We ran HSE06 hybrid DFT on orthorhombic Y3GaO6 (space group Cmc21) and found that its κL along the highest-κL direction (BTE, HSE06, 300 K) is 6.24 W/m-K.
We ran HSE06 hybrid DFT on β-B2O3 (space group Cmc21) and found that its κL along the highest-κL direction (BTE, HSE06, 300 K) is 128.08 W/m-K.
When monoclinic ordered CuGaSe0.5S1.5 (space group C2) (temperature: 300) is calculated with HSE06 hybrid DFT, the κL along the highest-κL direction (BTE, HSE06, 300 K) is 8.59 W/m-K, the isotropic average of κl at 300 K in the absence of isotopic disorder (HSE06 Boltzmann transport calculation) is 8.11 W/m-K, the four-phonon scattering fraction for heat-carrying phonons at 300 K (BTE, HSE06) is 13.0 %, the cutoff MFP giving half of the total lattice thermal conductivity at 300 K by the BTE with the HSE06 hybrid functional is 173.1 nm, the lattice thermal conductivity κa at 300 K (Boltzmann transport, HSE06 hybrid functional) is 8.41 W/m-K and the lattice thermal conductivity κb at 300 K from HSE06 BTE calculations is 7.30 W/m-K.
When pirquitasite (Ag2ZnSnS4) (space group I-4) is calculated with HSE06 hybrid DFT, the κL along the highest-κL direction (BTE, HSE06, 300 K) is 1.51 W/m-K.
When orthorhombic TiSiO4 (space group Cmmm) (temperature: 300, grain: 20) is calculated with HSE06 hybrid DFT, the κL along the highest-κL direction (BTE, HSE06, 300 K) is 36.03 W/m-K, the isotropic average of κl at 300 K in the absence of isotopic disorder (HSE06 Boltzmann transport calculation) is 26.88 W/m-K, the four-phonon scattering fraction for heat-carrying phonons at 300 K (BTE, HSE06) is 5.7 %, the cutoff MFP giving half of the total lattice thermal conductivity at 300 K by the BTE with the HSE06 hybrid functional is 36.1 nm, the lattice thermal conductivity κa at 300 K (Boltzmann transport, HSE06 hybrid functional) is 20.52 W/m-K and the lattice thermal conductivity κb at 300 K from HSE06 BTE calculations is 23.39 W/m-K.
We ran HSE06 hybrid DFT on spinel ZnIn2O4 and found that its κL along the highest-κL direction (BTE, HSE06, 300 K) is 17.09 W/m-K.
When Cd3V2O8 (space group C2/m) is calculated with HSE06 hybrid DFT, the κL along the highest-κL direction (BTE, HSE06, 300 K) is 2.92 W/m-K.
We ran HSE06+D3 on Sr2Bi2S5 (space group P-3m1) (temperature: 300) and found that its κL along the highest-κL direction (BTE, HSE06, 300 K) is 3.71 W/m-K, its isotropic average of κl at 300 K in the absence of isotopic disorder (HSE06 Boltzmann transport calculation) is 2.90 W/m-K, its four-phonon scattering fraction for heat-carrying phonons at 300 K (BTE, HSE06) is 7.7 %, its cutoff MFP giving half of the total lattice thermal conductivity at 300 K by the BTE with the HSE06 hybrid functional is 18.3 nm, its lattice thermal conductivity κa at 300 K (Boltzmann transport, HSE06 hybrid functional) is 3.71 W/m-K and its lattice thermal conductivity κb at 300 K from HSE06 BTE calculations is 3.71 W/m-K.